Simulation summary

Crystal & Symmetry & Method & Optical permittivity ε_opt & ε_ion & n & Birefringence δ & sub-bandgap reflectance & Electronic polarizability αe [Å³ per formula unit] \\
\hline
CuAuSe2S2 & P21/m, #11 & r2SCAN meta-GGA & 14.8 & 1.44 & 3.85 & 1.185 & 0.345 & 24.7 \\